Simulation summary

- I4/mmm TiAl3(001)/P-4m2 AlInAs2(001) [zincblende (100)] junction: r²SCAN+rVV10 (remark: this method failed a lab check: work of separation) work of separation per unit area 1.76 J/m²
- P63/mmc AlTi4N3(0001)/F-43m ZnTe(100) junction: r²SCAN+rVV10 (remark: this method failed a lab check: work of separation) work of separation per unit area 2.23 J/m²
- P-3m1 La2O3(0001) on F-43m GaAs(111)B: r²SCAN+rVV10 work of separation per unit area 0.99 J/m², minimum interfacial distance 1.81 Å, interfacial dipole -1.01 eV
- Cu(111) on HfSiO4(100) (zircon structure): r²SCAN+rVV10 (remark: this method failed a lab check: a work of adhesion's change between two substrates) interface separation energy 0.89 J/m², adhesion work (no more than twice the surface energy of the metal) 0.89 J/m², Young's contact angle 121 degrees
- Im-3m Nb(111)/P-3m1 BaMg2Bi2(0001) junction: r²SCAN+rVV10 (remark: this method failed a lab check: work of separation) work of separation per unit area 2.42 J/m²
- Pm-3m HfRu(111)/I4/mmm TaNi2(110) junction: r²SCAN+rVV10 work of separation per unit area 4.98 J/m², minimum interfacial distance 2.32 Å, contact potential difference Φ(HfRu) − Φ(TaNi2) -0.759 eV
- Pm-3m KMgF3(110)/F-43m GaAs(110) junction, lattice match 2: r²SCAN+rVV10 work of separation per unit area 0.774 J/m², minimum interfacial distance 2.06 Å, interfacial dipole -1.46 eV
- Au(001) on rock salt-structured TiN(001): r²SCAN+rVV10 interface separation energy 1.74 J/m², adhesion work (no more than twice the surface energy of the metal) 1.74 J/m², Young's contact angle 75.5 degrees, interface distance d_int 2.63 Å
- P-3m1 TiTe2(0001)/I222 Ag2BaSnSe4(001) junction: r²SCAN+rVV10 (remark: this method failed a lab check: work of separation) work of separation per unit area 0.261 J/m²
- F-43m CdSe(110)/Fm-3m CaF2(110) junction: r²SCAN+rVV10 work of separation per unit area 0.301 J/m², minimum interfacial distance 2.26 Å, interfacial dipole 1.03 eV
- Fm-3m Cs2ZrCl6(110)/P-4m2 AlInAs2(100) [zincblende (110)] junction: r²SCAN+rVV10 work of separation per unit area 0.14 J/m², minimum interfacial distance 2.41 Å, interfacial dipole -0.99 eV
- Cmcm SnSe(010)/P4/nmm BiOF(001) junction: r²SCAN+rVV10 work of separation per unit area 0.383 J/m², minimum interfacial distance 2.76 Å, interfacial dipole 0.0266 eV
- Fm-3m BaF2(110)/Imma SiB3(010) junction: r²SCAN+rVV10 work of separation per unit area 0.921 J/m², minimum interfacial distance 1.82 Å, interfacial dipole -2.79 eV
- Fm-3m Ca(110)/F-43m YPtSb(110) junction: r²SCAN+rVV10 (remark: this method failed a lab check: work of separation) work of separation per unit area 1.63 J/m²
- W(110) on TaN-ended TaN(11−21) (ε-TaN structure): r²SCAN+rVV10 interface separation energy 3.61 J/m², adhesion work (no more than twice the surface energy of the metal) 3.61 J/m², Young's contact angle 94.5 degrees, interface distance d_int 2.02 Å
- F-43m InP(110)/Pnnm RuSb2(010) junction: r²SCAN+rVV10 work of separation per unit area 1.30 J/m², minimum interfacial distance 2.47 Å, interfacial dipole 0.0811 eV
- P63/mmc Ru(0001)/Im-3m Mo(111) junction, lattice match 2: r²SCAN+rVV10 work of separation per unit area 4.85 J/m², minimum interfacial distance 2.40 Å, contact potential difference Φ(Ru) − Φ(Mo) 1.30 eV
- Pm-3m CoAl(110) on P63/mmc WS2(0001): r²SCAN+rVV10 (remark: this method failed a lab check: work of separation) work of separation per unit area 0.82 J/m²
- I41/amd ScPO4(110) on Pm-3m BaSnO3(100): r²SCAN+rVV10 work of separation per unit area 0.95 J/m², minimum interfacial distance 2.02 Å, interfacial dipole 1.53 eV
- P6/mmm TaB2(10-12)/Fdd2 Sr3As4(010) junction: r²SCAN+rVV10 (remark: this method failed a lab check: work of separation) work of separation per unit area 2.18 J/m²
- I4/mcm Ta2Ni(101)/Cmcm ZrSi2(021) junction: r²SCAN+rVV10 work of separation per unit area 4.15 J/m², minimum interfacial distance 2.14 Å, contact potential difference Φ(Ta2Ni) − Φ(ZrSi2) -0.48 eV
- Fm-3m LaSe(100)/Pm-3m TlCl(100) junction: r²SCAN+rVV10 (remark: this method failed a lab check: work of separation) work of separation per unit area 0.68 J/m²
- P63/mmc Hf(10-11)/I-42d CuBSe2(110) junction: r²SCAN+rVV10 (remark: this method failed a lab check: work of separation) work of separation per unit area 3.09 J/m²
- Fm-3m TaN(100)/Fm-3m BaS(100) junction: r²SCAN+rVV10 (remark: this method failed a lab check: work of separation) work of separation per unit area 0.87 J/m²